DFT results

Calculations on BiAlSe₂ (space group C2/c, monoclinic) with r2SCAN+rVV10 yield an energy above hull (E_hull) of 65 meV/atom, an atomization energy per atom of 3.61 eV atom⁻¹, a Fermi-level density of states of 0.11 per eV per atom, a bare electronic specific heat coefficient γ of 1.08 mJ/(mol K²), a mass per unit volume of 6.58 g/cc and a formation energy with SOC of -0.669 eV atom⁻¹. Calculations on LaRh₂Sn (space group P6₃/mmc, hexagonal) with r2SCAN meta-GGA yield an energy above hull (E_hull) of 39 meV/atom, an atomization energy per atom of 5.28 eV atom⁻¹, a Fermi-level density of states of 0.56 per eV per atom, a bare electronic specific heat coefficient γ of 5.32 mJ/(mol K²), a mass per unit volume of 9.10 g/cc and a formation energy with SOC of -0.759 eV atom⁻¹. Calculations on TiCrRuGa (space group F4̄3m, cubic) with r2SCAN meta-GGA yield an energy above hull (E_hull) of 0.0 meV/atom, an atomization energy per atom of 4.85 eV atom⁻¹, a Fermi-level density of states of 0.04 per eV per atom, a bare electronic specific heat coefficient γ of 0.36 mJ/(mol K²) and a mass per unit volume of 7.96 g/cc. With r2SCAN meta-GGA, we obtain for Y₂MgIn₃ (space group Fmmm, orthorhombic) an energy above hull (E_hull) of 35 meV/atom, an atomization energy per atom of 3.39 eV atom⁻¹, a Fermi-level density of states of 0.49 per eV per atom, a bare electronic specific heat coefficient γ of 6.90 mJ/(mol K²) and a mass per unit volume of 6.04 g/cc. Calculations on SrAgBi (space group Pnma, orthorhombic) with r2SCAN+rVV10 yield an energy above hull (E_hull) of 6 meV/atom, an atomization energy per atom of 3.26 eV atom⁻¹, a Fermi-level density of states of 0.009 per eV per atom, a bare electronic specific heat coefficient γ of 0.06 mJ/(mol K²), a mass per unit volume of 7.81 g/cc and a formation energy with SOC of -0.687 eV atom⁻¹. Calculations on Gd₂Ir₂Cu (space group Immm, orthorhombic) with r2SCAN meta-GGA yield an energy above hull (E_hull) of 0.0 meV/atom, an atomization energy per atom of 5.90 eV atom⁻¹, a Fermi-level density of states of 0.54 per eV per atom, a bare electronic specific heat coefficient γ of 6.40 mJ/(mol K²), a mass per unit volume of 12.82 g/cc and a formation energy with SOC of -0.649 eV atom⁻¹. Calculations on Hf₂Al₄C₅ (space group R3̄m, rhombohedral) with r2SCAN meta-GGA yield an energy above hull (E_hull) of 19 meV/atom, an atomization energy per atom of 6.45 eV atom⁻¹, a Fermi-level density of states of 0.16 per eV per atom, a bare electronic specific heat coefficient γ of 4.1 mJ/(mol K²), a mass per unit volume of 6.71 g/cc and a formation energy with SOC of -0.526 eV atom⁻¹. With r2SCAN meta-GGA, we obtain for Ho₅Tl₃ (space group I4/mcm, tetragonal) (remark: 4f levels left out) an energy above hull (E_hull) of 29 meV/atom, a Fermi-level density of states of 0.48 per eV per atom, a bare electronic specific heat coefficient γ of 9.12 mJ/(mol K²), a mass per unit volume of 10.58 g/cc and a formation energy with SOC of -0.461 eV atom⁻¹. Calculations on FePt₉Sn₂ (space group P4/mmm, tetragonal) with r2SCAN meta-GGA yield an energy above hull (E_hull) of 7 meV/atom, an atomization energy per atom of 5.55 eV atom⁻¹, a Fermi-level density of states of 0.44 per eV per atom, a bare electronic specific heat coefficient γ of 12.4 mJ/(mol K²), a mass per unit volume of 17.99 g/cc and a formation energy with SOC of -0.321 eV atom⁻¹. Calculations on Sc₅Pd₄Au (space group P4/mmm, tetragonal) with r2SCAN meta-GGA yield an energy above hull (E_hull) of 3 meV/atom, an atomization energy per atom of 4.89 eV atom⁻¹, a Fermi-level density of states of 0.67 per eV per atom, a bare electronic specific heat coefficient γ of 15.7 mJ/(mol K²), a mass per unit volume of 7.74 g/cc and a formation energy with SOC of -0.900 eV atom⁻¹. With r2SCAN meta-GGA, we obtain for Ca₂CuAg (space group Amm2, orthorhombic) an energy above hull (E_hull) of 20 meV/atom, an atomization energy per atom of 2.92 eV atom⁻¹, a Fermi-level density of states of 0.56 per eV per atom, a bare electronic specific heat coefficient γ of 5.28 mJ/(mol K²) and a mass per unit volume of 4.13 g/cc. With r2SCAN meta-GGA, we obtain for W₂Rh₃Zn (space group P4/mmm, tetragonal) an energy above hull (E_hull) of 19 meV/atom, an atomization energy per atom of 5.90 eV atom⁻¹, a Fermi-level density of states of 0.48 per eV per atom, a bare electronic specific heat coefficient γ of 6.78 mJ/(mol K²), a mass per unit volume of 14.46 g/cc and a formation energy with SOC of -0.270 eV atom⁻¹. With r2SCAN meta-GGA, we obtain for BaLaPt₂As₂ (space group P3̄m1, trigonal) an energy above hull (E_hull) of 0.0 meV/atom, an atomization energy per atom of 5.17 eV atom⁻¹, a Fermi-level density of states of 0.22 per eV per atom, a bare electronic specific heat coefficient γ of 3.06 mJ/(mol K²), a mass per unit volume of 9.28 g/cc and a formation energy with SOC of -1.306 eV atom⁻¹. Calculations on Hf₃Zr₃MnSb₂ (space group P6̄2m, hexagonal) with r2SCAN meta-GGA yield an energy above hull (E_hull) of 0.0 meV/atom, an atomization energy per atom of 5.47 eV atom⁻¹, a Fermi-level density of states of 0.44 per eV per atom, a bare electronic specific heat coefficient γ of 9.27 mJ/(mol K²), a mass per unit volume of 9.55 g/cc and a formation energy with SOC of -0.534 eV atom⁻¹. Calculations on tetragonal Mn2B (space group I4/mcm) with r2SCAN meta-GGA yield an energy above hull (E_hull) of 40 meV/atom, an atomization energy per atom of 4.49 eV atom⁻¹, a Fermi-level density of states of 0.30 per eV per atom, a bare electronic specific heat coefficient γ of 2.13 mJ/(mol K²) and a mass per unit volume of 7.30 g/cc. Experiment gives it a density of 7.18 g/cm³ (tetragonal, theoretical density from lattice). Experiment gives Mn2B (phase not stated) a Sommerfeld coefficient of 13.761 mJ/(mol K²). With r2SCAN meta-GGA, we obtain for NbPt12Zn3 (space group P4/mmm) an energy above hull (E_hull) of 2 meV/atom, an atomization energy per atom of 5.42 eV atom⁻¹, a Fermi-level density of states of 0.70 per eV per atom, a bare electronic specific heat coefficient γ of 26.4 mJ/(mol K²), a mass per unit volume of 18.21 g/cc and a formation energy with SOC of -0.460 eV atom⁻¹. Calculations on FeCo₂Ga₃ (space group P4/mmm, tetragonal) with r2SCAN meta-GGA yield an energy above hull (E_hull) of 86 meV/atom, an atomization energy per atom of 3.90 eV atom⁻¹, a Fermi-level density of states of 0.26 per eV per atom, a bare electronic specific heat coefficient γ of 3.72 mJ/(mol K²) and a mass per unit volume of 8.80 g/cc. Calculations on YScAu₄Ga₂ (space group R3̄m, rhombohedral) with r2SCAN meta-GGA yield an energy above hull (E_hull) of 84 meV/atom, an atomization energy per atom of 4.10 eV atom⁻¹, a Fermi-level density of states of 0.42 per eV per atom, a bare electronic specific heat coefficient γ of 8.00 mJ/(mol K²), a mass per unit volume of 11.72 g/cc and a formation energy with SOC of -0.673 eV atom⁻¹. Calculations on Y₆MgIn₅ (space group Cmmm, orthorhombic) with r2SCAN meta-GGA yield an energy above hull (E_hull) of 31 meV/atom, an atomization energy per atom of 3.76 eV atom⁻¹, a Fermi-level density of states of 0.47 per eV per atom, a bare electronic specific heat coefficient γ of 13.4 mJ/(mol K²) and a mass per unit volume of 5.91 g/cc. Calculations on Pu₂Au₃Al₄Si₂ (space group Cmmm, orthorhombic) with r2SCAN meta-GGA yield an energy above hull (E_hull) of 0.0 meV/atom, an atomization energy per atom of 4.31 eV atom⁻¹, a Fermi-level density of states of 0.71 per eV per atom, a bare electronic specific heat coefficient γ of 18.3 mJ/(mol K²), a mass per unit volume of 9.69 g/cc and a formation energy with SOC of -0.658 eV atom⁻¹. With r2SCAN meta-GGA, we obtain for Sc₆AlBi₂ (space group P6̄2m, hexagonal) an energy above hull (E_hull) of 16 meV/atom, an atomization energy per atom of 4.14 eV atom⁻¹, a Fermi-level density of states of 0.69 per eV per atom, a bare electronic specific heat coefficient γ of 14.67 mJ/(mol K²), a mass per unit volume of 5.45 g/cc and a formation energy with SOC of -0.529 eV atom⁻¹. Calculations on PdGa8 (space group I4/mmm) with r2SCAN meta-GGA yield an energy above hull (E_hull) of 187 meV/atom, an atomization energy per atom of 2.95 eV atom⁻¹, a Fermi-level density of states of 0.42 per eV per atom, a bare electronic specific heat coefficient γ of 8.91 mJ/(mol K²) and a mass per unit volume of 6.92 g/cc. Calculations on MgPd₃In₂ (space group P3̄m1, trigonal) with r2SCAN meta-GGA yield an energy above hull (E_hull) of 0.0 meV/atom, an atomization energy per atom of 3.80 eV atom⁻¹, a Fermi-level density of states of 0.33 per eV per atom, a bare electronic specific heat coefficient γ of 4.68 mJ/(mol K²) and a mass per unit volume of 9.39 g/cc. Calculations on Fe₂Pd₂Au (space group C2/m, monoclinic) with r2SCAN meta-GGA yield an energy above hull (E_hull) of 43 meV/atom, an atomization energy per atom of 4.28 eV atom⁻¹, a Fermi-level density of states of 0.50 per eV per atom, a bare electronic specific heat coefficient γ of 5.85 mJ/(mol K²), a mass per unit volume of 11.88 g/cc and a formation energy with SOC of -0.093 eV atom⁻¹. With r2SCAN meta-GGA, we obtain for Pu₃HfO₇ (space group Cmcm, orthorhombic) an energy above hull (E_hull) of 10 meV/atom, an atomization energy per atom of 6.88 eV atom⁻¹, a Fermi-level density of states of 0.57 per eV per atom, a bare electronic specific heat coefficient γ of 14.7 mJ/(mol K²), a mass per unit volume of 10.9 g/cc and a formation energy with SOC of -3.608 eV atom⁻¹. With r2SCAN meta-GGA, we obtain for Sc₃Pd₄Al₄ (space group Immm, orthorhombic) an energy above hull (E_hull) of 90 meV/atom, an atomization energy per atom of 4.71 eV atom⁻¹, a Fermi-level density of states of 0.71 per eV per atom, a bare electronic specific heat coefficient γ of 18.3 mJ/(mol K²) and a mass per unit volume of 5.78 g/cc. Calculations on Ni₂VSe₄ (space group P4̄2m, tetragonal) with r2SCAN+rVV10 yield an energy above hull (E_hull) of 105 meV/atom, an atomization energy per atom of 4.15 eV atom⁻¹, a Fermi-level density of states of 0.12 per eV per atom, a bare electronic specific heat coefficient γ of 1.96 mJ/(mol K²) and a mass per unit volume of 5.14 g/cc. With r2SCAN meta-GGA, we obtain for Ca2NpN3 (space group C2/m) an energy above hull (E_hull) of 0.0 meV/atom, an atomization energy per atom of 5.28 eV atom⁻¹, a Fermi-level density of states of 0.11 per eV per atom, a bare electronic specific heat coefficient γ of 1.62 mJ/(mol K²), a mass per unit volume of 6.71 g/cc and a formation energy with SOC of -1.492 eV atom⁻¹. With r2SCAN meta-GGA, we obtain for LaYFe₂Ge₄ (space group Pm, monoclinic) an energy above hull (E_hull) of 74 meV/atom, an atomization energy per atom of 4.62 eV atom⁻¹, a Fermi-level density of states of 0.39 per eV per atom, a bare electronic specific heat coefficient γ of 7.36 mJ/(mol K²) and a mass per unit volume of 6.82 g/cc. With r2SCAN meta-GGA, we obtain for TiNbZn (space group P4/nmm, tetragonal) an energy above hull (E_hull) of 98 meV/atom, an atomization energy per atom of 4.27 eV atom⁻¹, a Fermi-level density of states of 0.70 per eV per atom, a bare electronic specific heat coefficient γ of 4.95 mJ/(mol K²) and a mass per unit volume of 6.93 g/cc. Calculations on C₃₂H₁₆CuF₁₂N₈Sb₂ (space group P1̄, triclinic) with r2SCAN+rVV10 yield an energy above hull (E_hull) of 233 meV/atom, an atomization energy per atom of 5.30 eV atom⁻¹, a Fermi-level density of states of 0.11 per eV per atom, a bare electronic specific heat coefficient γ of 18.5 mJ/(mol K²), a mass per unit volume of 2.24 g/cc and a formation energy with SOC of -0.467 eV atom⁻¹. Calculations on BiPd6O8 (space group Fm-3m) with r2SCAN meta-GGA yield an energy above hull (E_hull) of 0.0 meV/atom, an atomization energy per atom of 4.03 eV atom⁻¹, a Fermi-level density of states of 0.33 per eV per atom, a bare electronic specific heat coefficient γ of 11.9 mJ/(mol K²), a mass per unit volume of 7.23 g/cc and a formation energy with SOC of -0.688 eV atom⁻¹.